First-principles data

Compound; Symmetry; System; Method; First-shell Pt bond distance (max.) [Å]; avg. transverse strain εT [%]
orthorhombic Co₂Pt₂NiAl₅; Amm2; -1.2% uniaxial strain along [010]; DFT-PBEsol; 3.000; 0.459